Computed values

Sc<sub>3</sub>Mg<sub>3</sub>In<sub>2</sub> (space group Amm2, No. 38)
functional: DFT-r2SCAN
unit cell volume: 360.8 Å³
number of formula units Z: 2
volume per atom: 22.55 Å³

Ag<sub>2</sub>TeSO<sub>6</sub> (space group Cm, No. 8)
functional: SevenNet-l3i5+D3(BJ) (machine-learned potential)
unit cell volume (Z = 2): 304.3 Å³
volume per atom: 15.21 Å³